Simulation summary

r²SCAN run on TiVC₂ in Pmmn, spin-orbit: if heavy finished: logarithmic moment ω_log of the Eliashberg spectral function at the r2SCAN level, after any spin-orbit correction = 30.7 meV, clean-limit London penetration depth (r2SCAN, with any spin-orbit correction) = 54 nm, coherence length ξ of the defect-free superconductor from r2SCAN, with any correction for spin-orbit interaction = 27 nm, relative spread of the superconducting gap over the Fermi surface (r2SCAN, with any SOC correction) = 70 %, λ⟨ω²⟩ (r2SCAN, with any SOC correction) = 1483 meV²